Within PBEsol, K2AuI2Br3 in P1 (remark: doubtful) is found to have a directionally averaged hole effective mass (harmonic mean) of 0.230 m₀. Within r2SCAN+D3(BJ), TlCl2Br in Cm, monoclinic (remark: doubtful) is found to have a directionally averaged hole effective mass (harmonic mean) of 2.995 m₀. Within HSE06+D3(BJ), In4SeS7 in Cm, monoclinic (remark: doubtful) is found to have a directionally averaged hole effective mass (harmonic mean) of 0.588 m₀. Within PBEsol, Ba3As2S8 in P-3m1 (+1.5% biaxial strain in the (0001) plane, other dimensions held) (remark: doubtful) is found to have a directionally averaged hole effective mass (harmonic mean) of 0.713 m₀. Within PBEsol, CsRb4Br5 in I4/mmm (remark: doubtful) is found to have a directionally averaged hole effective mass (harmonic mean) of 1.500 m₀. SrPdF6 in R-3m, rhombohedral was studied in r2SCAN, where its directionally averaged hole effective mass (harmonic mean) equals 4.447 m₀. Within r2SCAN, AuPO4 in C2/c, monoclinic (remark: doubtful) is found to have a directionally averaged hole effective mass (harmonic mean) of 2.313 m₀. Rb2NaAgTiTe4 in C222 was studied in LDA, where its directionally averaged hole effective mass (harmonic mean) equals 0.575 m₀. Within PBEsol, Sc3Y2Ga2N7 in R3m, rhombohedral (3 GPa) is found to have a directionally averaged hole effective mass (harmonic mean) of 0.562 m₀. Na2TlNbO4 in I-42m, tetragonal was studied in r2SCAN, where its directionally averaged hole effective mass (harmonic mean) equals 2.128 m₀. CsAlS2 in C2/c, monoclinic (-2.25% strain along [010], no Poisson relaxation) was studied in PBEsol, where its directionally averaged hole effective mass (harmonic mean) equals 1.849 m₀, its strain energy Es equals 1.368 meV per atom and its σ (uniaxial, tension positive) equals -0.602 GPa. Within LDA, Y2Si2Se7 in C2/m, monoclinic (remark: doubtful: the gap is so narrow that the bands may be inverted) is found to have a directionally averaged hole effective mass (harmonic mean) of 0.378 m₀. Mg4S3Te in Cm was studied in PBEsol (remark: doubtful), where its directionally averaged hole effective mass (harmonic mean) equals 0.610 m₀. Ba2P2O7 in C2/m, monoclinic was studied in PBEsol, where its directionally averaged hole effective mass (harmonic mean) equals 2.773 m₀. Ga2S2ClI in Pmm2 was studied in rev-vdW-DF2 (remark: doubtful), where its directionally averaged hole effective mass (harmonic mean) equals 0.476 m₀. C14H8S2 in P21/c, monoclinic (4 GPa) was studied in r2SCAN+D4, where its directionally averaged hole effective mass (harmonic mean) equals 1.637 m₀. Within HSE06, BaPdS2 in Cmcm, orthorhombic ((001)-plane biaxial strain: -2%) (remark: doubtful) is found to have a directionally averaged hole effective mass (harmonic mean) of 1.619 m₀. Within BEEF-vdW, NaScCu2Cl6 in R-3, rhombohedral (remark: doubtful) is found to have a directionally averaged hole effective mass (harmonic mean) of 4.002 m₀. Within r2SCAN, Ba4Zr3O10 in I4/mmm, tetragonal (remark: doubtful) is found to have a directionally averaged hole effective mass (harmonic mean) of 1.487 m₀. Ba2LaTaO6 in R-3, rhombohedral (+0.75% [1-100] uniaxial strain) was studied in PBEsol (remark: doubtful), where its directionally averaged hole effective mass (harmonic mean) equals 1.439 m₀. MgAgAlSe3 in Cm, monoclinic (-3% [010] uniaxial strain) was studied in PBEsol, where its directionally averaged hole effective mass (harmonic mean) equals 0.814 m₀, its strain energy Es equals 3.640 meV per atom and its σ (uniaxial, tension positive) equals -1.546 GPa. Within LDA, ZnIn2SnP4 in I-42m, tetragonal is found to have a directionally averaged hole effective mass (harmonic mean) of 0.130 m₀, a G_VRH of 38.57 GPa, an aggregate Young's modulus Y (VRH) of 98.56 GPa, an elastic stiffness coefficient c11 of 107.2 GPa and an elastic stiffness coefficient c12 of 56.53 GPa. TiGeO4 in I41/amd, tetragonal was studied in r2SCAN (remark: doubtful), where its directionally averaged hole effective mass (harmonic mean) equals 1.390 m₀. Within HLE17, CdAt2 in P42/nmc, tetragonal (remark: doubtful) is found to have a directionally averaged hole effective mass (harmonic mean) of 0.913 m₀.